DFT results

When Co3 Ge1 Nb2 in No. 194 is calculated with HISS, the calculated band gap is 0.00 eV.
We ran r2SCAN on Cs2SeN2 in R-3m and found that its lowest ω_opt(Γ) (< 0 if imaginary) is 59.80 cm^-1.
We ran r2SCAN on Cu1 Pd8 V2 in No. 71 and found that its bare plasma frequency ω_pl is 1.68 eV, its square root of the mean-square Fermi velocity is 1.80 ×10⁵ m/s, its bulk resistivity × electron mean free path is 34.6 ×10⁻¹⁶ Ω m², its minimum plasma frequency is 1.57 eV, its maximum Drude plasma frequency is 1.84 eV and its resistivity–mean free path product along the best axis is 28.9 ×10⁻¹⁶ Ω m².
When C3 Hf4 N3 Zr2 in No. 25 is calculated with r2SCAN, the a-axis lattice constant is 3.258 angstrom, the unit-cell parameter b is 4.603 angstrom and the cell parameter along the c axis is 9.777 angstrom.
We ran DD-r²SCANH with spin-orbit coupling on Hg1 In2 O4 in No. 227 and found that its calculated band gap is 1.98 eV.
When C4 Si1 Ti6 in No. 63 is calculated with r2SCAN, the imaginary part of the interband dielectric function at 3 eV is 16 and the imaginary part of the interband dielectric function at 5 eV is 10.
When Ca5 S1 Se4 in No. 71 is calculated with HSE06, the electronic part of the relative permittivity (ε_el) is 4.87, the index of refraction is 2.21, the double refraction is 0.002, the sub-bandgap reflectance is 0.142 and the electronic polarizability is 33.9 Å³ per formula unit.
We ran r2SCAN on Al1 S4 Y5 in No. 87 and found that its ρ is 4.44 g/cm^3, its energy above the convex hull of competing phases is 34 meV atom⁻¹ and its E_coh per atom is 5.48 eV/atom.